Calculated properties

crystal; theory; energy from the start [eV]
Si: the Si(001) surface with 4 N and 2 H added, structure 5fad80; PBEsol; -0.66
HfO2: monoclinic HfO2 with 1 N, 1 Si and 1 H added, and 1 O removed, in charge state +2, structure e8befc; PBEsol; -1.56